{"compound": "SrAg6Al6", "space_group": "Immm", "method": "r²SCAN", "volume of the conventional unit cell [Å³]": 467.7, "number of formula units Z": 2}
{"compound": "Rb2TeO4", "space_group": "No. 121", "method": "PBEsol", "conventional cell volume [Å³]": 409.7, "number of formula units Z": 2, "volume per atom [Å³]": 29.26}
{"compound": "La2Dy2Ge2O", "space_group": "No. 139", "method": "SevenNet-0 (machine-learned potential)", "cell volume V (Z = 2) [Å³]": 344.5, "volume per atom [Å³]": 24.60}
{"compound": "W2Ru7Ir", "space_group": "P3m1", "method": "PBEsol", "conventional cell volume (10 atoms) [Å³]": 138.8, "volume per atom [Å³]": 13.88}